DFT results

With r2SCAN+U, we obtain for Mn2UPuO8 in Cmmm a computed width of the forbidden gap in the insulating spin sub-band of 2.64 eV.
With r²SCAN, we obtain for Ba3P14 in P21/c a ΔEf of -0.63 eV/atom.
Calculations on SrPdZn4 in Pmma, #51 with r²SCAN yield an average QTAIM atomic volume of Sr of 20.7 Å3, an average QTAIM atomic volume of Pd of 21.6 Å3 and an average QTAIM atomic volume of Zn of 18.9 Å3.
With r²SCAN, we obtain for CsAgCl2 in R-3m, #166 a lowest optical-branch frequency at the BZ center (negative for an imaginary mode) of 51.40 cm^-1.
With r²SCAN, we obtain for La4Ni3Sn in Pmm2, #25 a La 5d partial density of states at the Fermi level per eV per La atom of 0.90, a La 4f partial density of states at the Fermi level per eV per La atom of 0.066, a Ni 3d partial density of states at the Fermi level per eV per Ni atom of 0.52, a Sn 5s partial density of states at the Fermi level per eV per Sn atom of 0.008 and a Sn 5p partial density of states at the Fermi level per eV per Sn atom of 0.20.
Calculations on Ga2ScAl3N4P2 in Cm, #8 with HSE yield an average volume per atom of 14.3 Å3/atom.
With HSE, we obtain for NdVO4 in I41/amd (remark: 4f levels left out) a computed smallest valence-to-conduction band separation at the same k-point of 4.52 eV. In the lab, NdVO4 (I41/amd) shows an optical gap of 3.72 eV (zircon, single crystal, 298 K, UV-vis absorption).
Calculations on holes in ScAlO3 in R-3 with HSE06 + SOC yield a S at carrier concentration 1e+18 cm⁻³ and T = 900 K of 909 μV K⁻¹, a S at carrier concentration 1e+19 cm⁻³ and T = 900 K of 710 μV K⁻¹, a S at carrier concentration 1e+20 cm⁻³ and T = 900 K of 512 μV K⁻¹ and a S at carrier concentration 1e+21 cm⁻³ and T = 900 K of 314 μV K⁻¹.